With HSE06 with spin–orbit coupling, we obtain for holes in the valence band of Cd3Se2S (Cc) a Seebeck coefficient at 600 K (doping 1e+18 per cm³) of 621 μV/K, a Seebeck coefficient at 600 K (doping 1e+19 per cm³) of 424 μV/K, a Seebeck coefficient at 600 K (doping 1e+20 per cm³) of 236 μV/K and a Seebeck coefficient at 600 K (doping 1e+21 per cm³) of 93 μV/K.